DFT results

Compound; Symmetry; System; Functional; Remark; Result
AgAlO2; Pna21; neutral O vacancy; r2SCAN+rVV10; -; change in net spin moment caused by a single vacancy 0.00 μB
CaGaSi; P-6m2; -; DFT-r2SCAN; -; "L* value 66; CIELAB red-green coordinate a* -5; CIELAB yellow-blue coordinate b* -16; chroma in the CIE L*a*b* colour space 17"
Y5Mn2C7; Cmmm; -; DFT-r2SCAN; -; "elastic modulus c11 254 GPa; elastic modulus c12 31.9 GPa; elastic modulus c13 16.3 GPa; elastic modulus c22 246 GPa; elastic modulus c23 67.2 GPa; elastic modulus c33 237 GPa"
Sb3GaPAs3; Cm; -; PET-OMAD-S (machine-learned potential); -; volume 26.0 A^3/atom
NaCaMgFeSi4O12; C2; -; r2SCAN+U; -; splitting between the top valence band and the next same-spin band 0.02 eV
Ca4Cl3FAt4; I-42m; -; r2SCAN+D3(BJ); without LO-TO splitting; ω_max(Γ) 293 1/cm
AcSiS3; P21/c; -; r2SCAN+rVV10; -; "principal EFG component Vzz at the Ac site -11.7 ×10²¹ V/m²; EFG asymmetry (Ac) 0.79; principal EFG component Vzz at the Si site -3.35 ×10²¹ V/m²; EFG asymmetry (Si) 0.53"
Lu3Cu4Si4; Immm; -; DFT-r2SCAN; -; "plasma energy 3.35 eV; rms Fermi velocity ⟨v_F²⟩^(1/2) 5.94 ×10⁵ m/s; ρ0 × λ 28.3 ×10⁻¹⁶ Ω m²; min. plasma freq. 2.55 eV; maximum plasma energy ħω_p 4.16 eV; figure of merit ρλ along the optimal transport axis 20.2 ×10⁻¹⁶ Ω m²"
DyP; Fm-3m; -; DFT-r2SCAN; -; volume 22.7 A^3/atom
KNaZn3O4; Cm; +2.25% biaxial strain in the (001) plane; DFT-r2SCAN; -; "a-axis lattice constant 12.09 Å; b-axis lattice constant 3.447 Å; c-axis length 8.338 Å; density 4.361 g cm⁻³; avg. NN distance rNN 2.061 Å; shortest Zn–X distance (X in the first shell) 1.912 Å"
RuGe2; Pnnm; on the lattice of PtGe2; DFT-HSE06; -; theoretical direct gap Eg,dir 0.888 eV
P-31c Ti6O(10-10) on P4/mmm K2PdCl4(001); -; -; r2SCAN+rVV10; -; "shortest interfacial contact distance 2.34 Å; interface dipole potential 1.07 eV"